With r²SCAN with HSE06 band edges, we obtain for Hf3Si2/Si (111) (remark: this method failed its lab check) a Schottky barrier Φn of 0.41 eV and a Schottky barrier Φp of 0.71 eV.
With r²SCAN+rVV10 with HSE06 band edges, we obtain for monolayer arsenene on a TiN (110) electrode (remark: the sheet didn't stay whole; this method failed a lab check: a barrier's change between two contacts, against spectra) a Schottky barrier Φn of 0.77 eV and a Schottky barrier Φp of 1.335 eV.
With r²SCAN+rVV10 with HSE06 band edges, we obtain for monoclinic LuNbO4 (110) covered by tetragonal TaP (101) (remark: this method failed a lab check: a barrier's change between two metals on one substrate) a Schottky barrier Φn of 1.49 eV and a Schottky barrier Φp of 3.71 eV.
With r²SCAN+rVV10 with HSE06 band edges, we obtain for Al(111) on La2SiO5(−101) (X1 oxyorthosilicate structure) a Schottky barrier Φn of 2.04 eV.
With r²SCAN with HSE06 band edges, we obtain for ZrNi2Si2/AlGaSb2 (001) (remark: this method failed its lab check) a Schottky barrier Φn of 0.63 eV and a Schottky barrier Φp of 0.22 eV.
With r²SCAN+rVV10 with HSE06 band edges, we obtain for trigonal HfS2 (0001) covered by cubic Pd (111) (remark: this method failed a lab check: a barrier's change between two metals on one substrate) a Schottky barrier Φn of 0.42 eV and a Schottky barrier Φp of 1.42 eV.
With r²SCAN+rVV10 with HSE06 band edges, we obtain for Cd(0001) on HfO2(210) (polar orthorhombic hafnia structure) a Schottky barrier Φn of 2.28 eV.
Calculations on orthorhombic Ba3P4 (100) covered by hexagonal VP (10-10) with r²SCAN+rVV10 with HSE06 band edges (remark: this method failed a lab check: a barrier's change between two metals on one substrate) yield a Schottky barrier Φn of 0.22 eV and a Schottky barrier Φp of 0.85 eV.
With r²SCAN+rVV10 with HSE06 band edges, we obtain for Fm-3m Co2FeAl(110) on Pnma P2O5(100) (remark: this method failed a lab check: a barrier's change between two metals on one substrate) a Schottky barrier Φn of 0.85 eV and a Schottky barrier Φp of 6.76 eV.
Calculations on a TiN (001) coating on HfO2 (210) (polar orthorhombic hafnia structure) with r²SCAN+rVV10 with HSE06 band edges yield a Schottky barrier Φn of 1.77 eV. As measured, TiN on HfO2 has a Schottky barrier for electrons of 2.55 eV (film, thick HfO2 on thin SiO2, zero-field extrapolation, internal photoemission).
Calculations on VNi3/ZnTe (001) with r²SCAN with HSE06 band edges (remark: this method failed its lab check) yield a Schottky barrier Φn of 1.32 eV and a Schottky barrier Φp of 0.64 eV.
With r²SCAN+rVV10 with HSE06 band edges, we obtain for orthorhombic Ag2SiO3 (011) covered by hexagonal Ti (10-10) (remark: this method failed a lab check: a barrier's change between two metals on one substrate) a Schottky barrier Φn of 0.384 eV and a Schottky barrier Φp of 1.64 eV.
With r²SCAN+rVV10 with HSE06 band edges, we obtain for monoclinic Lu2SiO5 (11-1) covered by hexagonal La (0001), lattice match 2 (remark: this method failed a lab check: a barrier's change between two metals on one substrate) a Schottky barrier Φn of 1.43 eV and a Schottky barrier Φp of 5.08 eV.
With r²SCAN with HSE06 band edges, we obtain for LaZn/InAlAs2 (001) (remark: this method failed its lab check) a Schottky barrier Φn of 0.18 eV and a Schottky barrier Φp of 1.18 eV.
With r²SCAN with HSE06 band edges, we obtain for HfC/BP (001) (remark: this method failed a lab check: a barrier's change between two contacts on one III–V crystal; this method failed a lab check: a barrier's change between two nitrides or other such compounds on Si or Ge) a Schottky barrier Φn of 0.79 eV and a Schottky barrier Φp of 1.16 eV.
With r²SCAN+rVV10 with HSE06 band edges, we obtain for tetragonal CuGaS2 (110) covered by cubic TiN (100) (remark: this method failed a lab check: a barrier's change between two metals on one substrate) a Schottky barrier Φn of 1.10 eV and a Schottky barrier Φp of 1.09 eV.
With r2SCAN meta-GGA, we obtain for B substituting for Si at the NiSi(010)/Si(001) interface (1.69 x 10^14 cm^-2) (remark: an idealized interface; this method failed its lab check) an electron barrier height of 0.62 eV and a Schottky barrier height for holes of 0.16 eV.
Calculations on orthorhombic Al4CO4 (010) covered by hexagonal Ti3Al (10-10) with r²SCAN+rVV10 with HSE06 band edges (remark: this method failed a lab check: a barrier's change between two metals on one substrate) yield a Schottky barrier Φn of 1.01 eV and a Schottky barrier Φp of 4.20 eV.
With r²SCAN+rVV10 with HSE06 band edges, we obtain for a Mo (110) coating on Ga2O3 (010) (β-gallia structure) (remark: the interface didn't stay intact) a Schottky barrier Φn of 0.31 eV.
With r²SCAN+rVV10 with HSE06 band edges, we obtain for P21/m MoTe2(001) on Pnma Sn2S3(001) (remark: this method failed a lab check: a barrier's change between two metals on one substrate) a Schottky barrier Φn of 0.47 eV and a Schottky barrier Φp of 0.76 eV.
With r²SCAN+rVV10 with HSE06 band edges, we obtain for InSe (0001) (P-6m2) covered by orthorhombic Y3Ge4 (001) (remark: this method failed a lab check: a barrier's change between two metals on one substrate) a Schottky barrier Φn of 0.377 eV and a Schottky barrier Φp of 0.724 eV.
With r²SCAN+rVV10 with HSE06 band edges, we obtain for tetragonal RuIn3 (100) covered by cubic ZrRu (100) (remark: this method failed a lab check: a barrier's change between two metals on one substrate) a Schottky barrier Φn of 0.35 eV and a Schottky barrier Φp of 0.21 eV.
Calculations on cubic CaO (100) covered by cubic AuZn (110) with r²SCAN+rVV10 with HSE06 band edges (remark: this method failed a lab check: a barrier's change between two metals on one substrate) yield a Schottky barrier Φn of 2.77 eV and a Schottky barrier Φp of 2.54 eV.
With r²SCAN with HSE06 band edges, we obtain for Hf2Si/Si (110) a Schottky barrier Φn of 0.359 eV and a Schottky barrier Φp of 0.760 eV.
With r²SCAN+rVV10 with HSE06 band edges, we obtain for Pm-3m CoAl(111) on R-3m YOF(0001) (remark: this method failed a lab check: a barrier's change between two metals on one substrate) a Schottky barrier Φn of 2.03 eV and a Schottky barrier Φp of 4.63 eV.
Calculations on Zr on AlSb(110) with r²SCAN with HSE06 band edges (remark: this method failed a lab check: a barrier's change between two contacts on one III–V crystal; this method failed a lab check: a barrier's change between two nitrides or other such compounds on Si or Ge) yield a Schottky barrier Φn of 0.805 eV and a Schottky barrier Φp of 0.766 eV.
With r²SCAN+rVV10 with HSE06 band edges, we obtain for orthorhombic Ca3GeO (110) covered by tetragonal TaP (101) (remark: this method failed a lab check: a barrier's change between two metals on one substrate) a Schottky barrier Φn of 0.404 eV and a Schottky barrier Φp of 0.206 eV.
Calculations on cubic La2Hf2O7 (110) covered by hexagonal Zr5Si3 (10-10) with r²SCAN+rVV10 with HSE06 band edges (remark: this method failed a lab check: a barrier's change between two metals on one substrate) yield a Schottky barrier Φn of 1.84 eV and a Schottky barrier Φp of 4.06 eV.
Calculations on orthorhombic KO (111) covered by hexagonal LiPd (10-11) with r²SCAN+rVV10 with HSE06 band edges (remark: this method failed a lab check: a barrier's change between two metals on one substrate) yield a Schottky barrier Φn of 2.95 eV and a Schottky barrier Φp of 1.29 eV.
Calculations on monolayer SnSe2 on a NbSe2 electrode with r²SCAN+rVV10 with HSE06 band edges (remark: this method failed a lab check: a barrier's change between two contacts, against spectra) yield a Schottky barrier Φn of 0.623 eV and a Schottky barrier Φp of 0.812 eV.
With r²SCAN+rVV10 with HSE06 band edges, we obtain for a NiAl (110) coating on CaO (001) (rock salt structure) a Schottky barrier Φn of 2.18 eV.
With r²SCAN with HSE06 band edges, we obtain for ScIr/InAlAs2 (001) (remark: this method failed its lab check) a Schottky barrier Φn of 0.50 eV and a Schottky barrier Φp of 0.86 eV.